Calculations on chromic arsenite (R-3, rhombohedral) with r2SCAN+U yield a magnetic moment of 0.00 μB per atom.